According to r²SCAN, Sc₃Ni₂₀B₆ (space group Fm3̄m) has a unit-cell volume (Z = 4) of 1172 Å³.
According to r2SCAN+rVV10, La₅ScSe₆ (space group C2/m) has a unit cell volume of 642.0 Å³ and a number of atoms in the cell of 24.
According to HSE06, Sr2Cu2ZnO2S2 (space group I4/mmm) has a conventional cell volume (Z = 2) of 286.7 Å³ and a volume per atom of 15.93 Å³.
At the revPBE+D3(BJ) level, B₆AlP₇ (space group R3m) shows a unit cell volume (hexagonal axes, 42 atoms) of 509.2 Å³.